When N3 Sc2 Ti1 (space group C2/m) is calculated with PBEsol+DMFT at 600 K, the minimum of the magnetic-ion character at the VBM and at the CBM (DMFT, 0 if gapless or if the gap is set by a wide band) is 0.00 %.
We ran r2SCAN+DMFT at 600 K with a fixed double counting on Mo2MnB4 (space group Immm) (double counting: fixed, bands: r2scan, kelvin: 600) and found that its minimum of the magnetic-ion character at the VBM and at the CBM (DMFT, 0 if gapless or if the gap is set by a wide band) is 0.00 %.
We ran r2SCAN+DMFT at 600 K with a fixed double counting on Al2 Hf1 Mn4 Nb1 (space group P4/mmm) (double counting: fixed, bands: r2scan, kelvin: 600) and found that its minimum of the magnetic-ion character at the VBM and at the CBM (DMFT, 0 if gapless or if the gap is set by a wide band) is 0.00 %.
We ran PBEsol+DMFT at 600 K on Mn1 Nb15 O11 (space group P4/mmm) (double counting: following, bands: pbesol, kelvin: 600) and found that its minimum of the magnetic-ion character at the VBM and at the CBM (DMFT, 0 if gapless or if the gap is set by a wide band) is 0.00 %.
We ran PBEsol+DMFT at 600 K with a fixed double counting on L21 Co₂CrSi and found that its minimum of the magnetic-ion character at the VBM and at the CBM (DMFT, 0 if gapless or if the gap is set by a wide band) is 0.00 %.
When NbMnSi (space group P-62m) is calculated with PBEsol+DMFT at 600 K with a fixed double counting, the minimum of the magnetic-ion character at the VBM and at the CBM (DMFT, 0 if gapless or if the gap is set by a wide band) is 0.00 %.
We ran PBEsol+DMFT at 600 K with a fixed double counting on L21 Fe₂TiAl and found that its minimum of the magnetic-ion character at the VBM and at the CBM (DMFT, 0 if gapless or if the gap is set by a wide band) is 0.00 %.
We ran PBEsol+DMFT at 600 K with a fixed double counting on Co1 Ga3 Pd4 (space group Pbam) (double counting: fixed, bands: pbesol, kelvin: 600) and found that its minimum of the magnetic-ion character at the VBM and at the CBM (DMFT, 0 if gapless or if the gap is set by a wide band) is 0.00 %.
We ran r2SCAN+DMFT at 600 K on perovskite CaRhO₃ and found that its minimum of the magnetic-ion character at the VBM and at the CBM (DMFT, 0 if gapless or if the gap is set by a wide band) is 0.00 %.
When Fe4 Mn1 Nb2 Zr1 (space group R3m) (double counting: fixed, bands: pbesol, kelvin: 600) is calculated with PBEsol+DMFT at 600 K with a fixed double counting, the minimum of the magnetic-ion character at the VBM and at the CBM (DMFT, 0 if gapless or if the gap is set by a wide band) is 0.00 %.
When FeSi-type CrGe (double counting: fixed, bands: pbesol, kelvin: 600) is calculated with PBEsol+DMFT at 600 K with a fixed double counting, the minimum of the magnetic-ion character at the VBM and at the CBM (DMFT, 0 if gapless or if the gap is set by a wide band) is 0.00 %.
When Cu1 O3 Si1 (space group Pmma) (double counting: following, bands: r2scan, kelvin: 600) is calculated with r2SCAN+DMFT at 600 K, the minimum of the magnetic-ion character at the VBM and at the CBM (DMFT, 0 if gapless or if the gap is set by a wide band) is 51 %.